Simulation summary

At the r2SCAN meta-GGA level, GdCuO3 (space group Pnma) shows a K/μ of 2.15, a v_l of 5.27 km s⁻¹, a shear sound velocity of 2.82 km s⁻¹, an average sound velocity of 3.15 km s⁻¹, a θ_D of 414 K and an amorphous limit of the lattice thermal conductivity of 1.2 W m⁻¹ K⁻¹.
At the r²SCAN+rVV10 level, a-SiO₂–BaO (84 mol% SiO₂, 16 mol% BaO) (remark: a learned potential made the glass) shows a Cahill–Pohl κ_min at 300 K of 0.86 W m⁻¹ K⁻¹, a high-temperature amorphous limit of thermal conductivity (Cahill–Pohl) of 0.94 W m⁻¹ K⁻¹, a speed of sound (longitudinal) of 4.77 km s⁻¹ and a transverse sound velocity v_t of 2.79 km s⁻¹.
At the rVV10 level, a neutral Nb vacancy in TaNb2WS8 (space group Imm2) (24-atom cell, from the pure elements) shows a defect formation energy of 5.21 eV.
At the r²SCAN+rVV10 with HSE06 band edges level, an O vacancy (Vac_O) in orthorhombic vanadium(V) oxide (space group Cmcm, No. 63) (at (0, 0.25, 0.57), Wyckoff 8f) (remark: further charges may be stable; From another starting structure this defect rearranged the whole cell, so a lower form exists, its energies are upper limits, and its levels may be wrong) shows a no. of unpaired e⁻ (charge +2) of 0.00 and a no. of unpaired e⁻ (charge +1) of 1.
At the r2SCAN meta-GGA level, orthorhombic Pt₂Y₂Si₃ (space group Cmcm, No. 63) shows a ⟨ε_2^inter⟩ (800–2500 nm) of 22.
At the r2SCAN meta-GGA level, monoclinic HfRbCsO₃ (space group C2/c, No. 15) shows a d_NN(Hf–O) of 1.92 angstrom, a d_NN(Rb–O) of 2.76 angstrom and a d_NN(Cs–O) of 3.04 angstrom.
According to r2SCAN meta-GGA, monoclinic lithium orthoantimonate (space group P2/c, No. 13) (remark: without LO-TO splitting) has a highest optical phonon frequency at Γ of 722 1/cm.
At the HSE06 hybrid DFT level, orthorhombic TaBiCl₈ (space group Pnma, No. 62) shows a theoretical band gap of 3.34 eV.
At the r²SCAN+rVV10 with HSE06 band edges level, interstitial Te in Mg4TeSe3 (space group R3m) (in the growth that favours it most) (remark: further charges may be stable) shows a formation energy E_f of the defect with charge 0 for a Fermi level at the top of the valence band of 2.16 eV and a formation energy E_f of the defect with charge -1 for a Fermi level at the top of the valence band of 4.39 eV.
According to r²SCAN+rVV10, amorphous Si18Ge13Se47Te22 (remark: a learned potential made the glass; its conductivities tend to be high) has a Cahill–Pohl κ_min at 300 K of 0.26 W m⁻¹ K⁻¹, a high-temperature amorphous limit of thermal conductivity (Cahill–Pohl) of 0.26 W m⁻¹ K⁻¹, a speed of sound (longitudinal) of 2.24 km s⁻¹ and a transverse sound velocity v_t of 1.22 km s⁻¹.
According to r²SCAN+rVV10 with HSE06 band edges, the Sr(101̄0)/SrIn₂P₂(0001) interface (remark: this method failed a lab check: a barrier's change between two metals on one substrate) has an electron barrier height of 0.741 eV and a hole barrier height of 0.262 eV.
According to a fit to the RPA's screening (on r²SCAN's bands), monoclinic zinc metasilicate (space group P2₁, No. 4) has an inverse screening radius of 1.37 Å⁻¹.
At the MACE-MPA-0 (machine-learned potential) level, a neutral Cu vacancy (V_Cu) in rhombohedral AlZnCuBa (space group R3m, No. 160) (supercell size: 32 atoms, reference: pure elements) shows a defect formation energy of 0.80 eV.
At the r2SCAN meta-GGA level, rhombohedral Co₃Si₂ (space group R3̄m, No. 166) shows a theoretical band gap of 0.00 eV.
According to r²SCAN+rVV10, Sn2SeS3 (space group Pm) has an elastic stiffness constant C44 of 46.8 GPa, an elastic stiffness constant C55 of 9.1 GPa, an elastic stiffness constant C66 of 9.1 GPa, an elastic stiffness constant C15 of 0.0 GPa, an elastic stiffness constant C25 of -0.8 GPa and an elastic stiffness constant C35 of 1.0 GPa.
According to r²SCAN+rVV10, Cs2LiInAs2 (space group Ibam) has an electron effective mass m_e* along the a direction of 0.39 m0, an electron mass parallel to the c-axis of 0.55 m0 and an electron effective mass m_e* along the b direction of 1.6 m0.